Simulation summary

According to DFT-r2SCAN, Sc2MgInC (P4/mmm) has a mean interband ε2 from 800 to 2500 nm of 18.
At the DFT-r2SCAN level, B$_{3}$Hf$_{2}$ (#63) shows a mean interband ε2 from 800 to 2500 nm of 23.
According to DFT-r2SCAN, Mo2Zn2Al7 (C2/m) has a mean interband ε2 from 800 to 2500 nm of 16.
At the DFT-r2SCAN level, Nb$_{2}$Pt$_{3}$Ru$_{3}$ (#47) shows a mean interband ε2 from 800 to 2500 nm of 38.
According to DFT-r2SCAN, Hf$_{4}$MoS (#12) has a mean interband ε2 from 800 to 2500 nm of 27.
According to DFT-r2SCAN, Rh$_{2}$ScSn (#139) has a mean interband ε2 from 800 to 2500 nm of 14.
According to DFT-r2SCAN, Al$_{4}$Ga$_{2}$LaNi (#123) has a mean interband ε2 from 800 to 2500 nm of 32.
At the DFT-r2SCAN level, Si$_{5}$Y$_{3}$ (#43) shows a mean interband ε2 from 800 to 2500 nm of 31.
At the DFT-r2SCAN level, MoNiP2 (P63/mmc) shows a mean interband ε2 from 800 to 2500 nm of 26.
According to DFT-r2SCAN, Ga$_{4}$LaSc (#191) has a mean interband ε2 from 800 to 2500 nm of 35.
According to DFT-r2SCAN, Sc2PtGa3 (Fmmm) has a mean interband ε2 from 800 to 2500 nm of 25.
At the DFT-r2SCAN level, Cu$_{3}$Pd$_{2}$ (#12) shows a mean interband ε2 from 800 to 2500 nm of 30.
At the DFT-r2SCAN level, Au$_{3}$Pd$_{2}$Ti$_{2}$ (#12) shows a mean interband ε2 from 800 to 2500 nm of 30.
At the DFT-r2SCAN level, AuVZr$_{2}$ (#123) shows a mean interband ε2 from 800 to 2500 nm of 32.
At the DFT-r2SCAN level, AlB2-type CaGa$_{2}$ shows a mean interband ε2 from 800 to 2500 nm of 11.
According to DFT-r2SCAN, Ni$_{12}$P$_{7}$Sc$_{2}$ (#174) has a mean interband ε2 from 800 to 2500 nm of 40.